[MS0] LaAuSe (space group P4/nmm): calculated minimum vertical band gap = 1.492 eV
[r2SCAN] Mg4PdCu (space group I422, #97): transport spin polarization (negative if minority spins dominate) = 0.00 %, lowest Drude plasma frequency in any crystal direction = 6.18 eV, maximum plasma frequency over all directions = 6.96 eV, ρ0λ = 10.7 10⁻¹⁶ Ω m², resistivity times electron mean free path along the axis where the product is smallest = 10.3 10⁻¹⁶ Ω m², ρ0λ along the worst transport axis = 11.4 10⁻¹⁶ Ω m²
[r2SCAN+SOC] perovskite YGaO3 (space group Pnma): valence-band spin-splitting energy = 0.00 meV, linear spin-splitting coefficient for holes = 0.00 eV Å, spin-splitting energy ΔE (CB) = 0.00 meV, spin-splitting parameter α of the conduction band = 0.00 eV Å
[PBE0] baddeleyite-type hafnia, F_i (remark: the host may rearrange around F_i(0); F_i can rearrange into a lower defect): charge-state transition level (0/-) referenced to the VBM = 1.66 eV
[r2SCAN] Y2CoSi (space group Amm2, #38): DOS at EF = 0.65 per eV per atom
[r2SCAN with HSE06 band edges] NiSi on GaP(001) (remark: this method failed a lab check: a barrier's change between two contacts on one III–V crystal; this method failed a lab check: a barrier's change between two nitrides or other such compounds on Si or Ge): ΦBn = 1.18 eV, ΦBp = 1.06 eV
[r2SCAN] La3Ga5 (space group Cmcm, #63): mean Bader basin volume V_Bader of La = 24.7 Å³, mean Bader basin volume V_Bader of Ga = 25.1 Å³
[r2SCAN] ZrIn3 (space group I4/mmm, #139): ΔHf = -0.34 eV per atom
[r2SCAN] K2MgAu4S4 (space group Ibam, #72): calculated minimum direct energy gap = 2.61 eV, calculated fundamental gap including spin–orbit effects = 2.39 eV
[r2SCAN] Ti2FeCo3 (space group P-3m1, #164): unscreened free-carrier plasma energy ħω_p = 3.61 eV, lowest bare plasma energy over all polarisations = 3.27 eV, lowest volume plasmon energy Ep = 15.59 eV, solar absorptivity of the opaque material = 47 %, fraction of daylight transmitted by a 10-nm-thick film = 17 %, bandwidth of hyperbolic dispersion = 0.00 eV
[PBEsol] MgSc2CAs (space group P4/mmm, #123), at the lattice parameters of MgSc2CSb (remark: without LO-TO splitting): highest-frequency Γ mode without LO–TO splitting = 592 1/cm
[r2SCAN] InTiIrO6 (space group P42nm, #102): mean Bader basin volume V_Bader of In = 11.3 Å³, mean Bader basin volume V_Bader of Ti = 7.0 Å³, mean Bader basin volume V_Bader of Ir = 11.3 Å³, mean Bader basin volume V_Bader of O = 12.1 Å³
[HSE06] zinc-blende CdTe (space group F-43m), vacancy of Te next to a vacancy of Te: metastable charge-state transition level (4+/3+) referenced to the VBM = 0.63 eV, metastable charge-state transition level (4+/3+) under the CBM = 0.89 eV, metastable charge-state transition level (3+/2+) referenced to the VBM = 0.10 eV, metastable charge-state transition level (3+/2+) under the CBM = 1.41 eV, metastable charge-state transition level (2+/+) referenced to the VBM = 1.39 eV, metastable charge-state transition level (2+/+) under the CBM = 0.12 eV
[r2SCAN] MgPd2Si (space group Cmcm, #63): bulk elastic modulus = 120 GPa
[r2SCAN] (NH4)3MgZn4In2F15 (space group C2, #5): ρ_calc = 4.14 g/cm3, energy relative to the most stable decomposition products = 22 meV per atom, cohesive energy (E_coh) = 3.62 eV per atom
[r2SCAN] rutile titania, migration of the Mn interstitial, +3 charge state, unpaired electrons: 4 (remark: this method missed its lab check): Em along [0 0 1] = 0.57 eV